tetragonal RbLiMgI4 in No. 82, element: Li by a learned potential, harmonic, at constant volume, on a structure that the potential relaxed and DFT didn't -> MLIP harmonic CV(298 K) 168.0 J/(mol K)
B2 YRh in Pm-3m by GGA-PBEsol -> average linear CTE at 300 K 9.517 ppm/K, macroscopic Grüneisen parameter at 300 K 1.652, heat capacity at constant pressure (300 K) 49.52 J/(mol K), S_298.15 77.98 J/(mol K)